LuAlB4 (Pbam) by r²SCAN -> ρλ along the worst axis 34.4 ×10⁻¹⁶ Ω m²
RhCu3Al6 (Pnnm) by r²SCAN -> ρλ along the worst axis 19.1 ×10⁻¹⁶ Ω m²
orthorhombic LaPdGa (Pnma, #62) by r²SCAN -> ρλ along the worst axis 30.8 ×10⁻¹⁶ Ω m²
monoclinic ordered Ba2.5Sr0.5Au2 (C2/m, #12) by r²SCAN -> ρλ along the worst axis 40.8 ×10⁻¹⁶ Ω m²
monoclinic Ca3Mg2Pd4 (C2/m, #12) by r²SCAN -> ρλ along the worst axis 23.7 ×10⁻¹⁶ Ω m²
monoclinic La7Mg3Rh2 (Cm, #8) by r²SCAN -> ρλ along the worst axis 59.8 ×10⁻¹⁶ Ω m²
tetragonal Sc2NiRu5B2 (P4/mbm, #127) by r²SCAN -> ρλ along the worst axis 19.4 ×10⁻¹⁶ Ω m²
trigonal Li6MgPb2 (P-3m1, #164) by r²SCAN -> ρλ along the worst axis 45.2 ×10⁻¹⁶ Ω m²
monoclinic FeCo2Pt6 (C2/m, #12) by r²SCAN -> ρλ along the worst axis 15.9 ×10⁻¹⁶ Ω m², degree of transport spin polarisation 47 %
monoclinic La3IrGa3 (C2/m, #12) by r²SCAN -> ρλ along the worst axis 26.2 ×10⁻¹⁶ Ω m²
orthorhombic Ag14ZnSn (Amm2, #38) by r²SCAN -> ρλ along the worst axis 15.0 ×10⁻¹⁶ Ω m²
tetragonal Cu3Ag (P4/mmm, #123) by r²SCAN -> ρλ along the worst axis 8.20 ×10⁻¹⁶ Ω m²
hexagonal La3TiP5 (P63/mcm, #193) by r²SCAN -> ρλ along the worst axis 64.1 ×10⁻¹⁶ Ω m²
monoclinic Zr4NiCuP2 (Pm, #6) by r²SCAN -> ρλ along the worst axis 37.1 ×10⁻¹⁶ Ω m², degree of transport spin polarisation 18 %
tetragonal Pd7InSn2 (I4/mmm, #139) by r²SCAN -> ρλ along the worst axis 16.3 ×10⁻¹⁶ Ω m²
orthorhombic TbNpPo4 (Imm2, #44) by r²SCAN+rVV10 -> ρλ along the worst axis 123 ×10⁻¹⁶ Ω m², degree of transport spin polarisation -21 %
hexagonal EuGaGe (P63/mmc, #194) by r²SCAN -> ρλ along the worst axis 37.6 ×10⁻¹⁶ Ω m²
trigonal Ti4CNS2 (P-3m1, #164) by r²SCAN -> ρλ along the worst axis 19.8 ×10⁻¹⁶ Ω m²
monoclinic ordered Sn3AsTe0.5S1.5 (C2/m, #12) by r²SCAN+rVV10 -> ρλ along the worst axis 37.8 ×10⁻¹⁶ Ω m²
tetragonal Ba2Pt4AgSb3 (P-4m2, #115) by r²SCAN -> ρλ along the worst axis 33.2 ×10⁻¹⁶ Ω m²
orthorhombic Y8S11 (Cmcm, #63) by r²SCAN -> ρλ along the worst axis 413 ×10⁻¹⁶ Ω m²
tetragonal Y5RuAu4 (P4/mmm, #123) by r²SCAN -> ρλ along the worst axis 17.1 ×10⁻¹⁶ Ω m²
ScNiPdSi3 (I4/mmm) by r²SCAN -> ρλ along the worst axis 74.4 ×10⁻¹⁶ Ω m²
monoclinic Y2Pt6Ge (C2/m, #12) by r²SCAN -> ρλ along the worst axis 23.9 ×10⁻¹⁶ Ω m²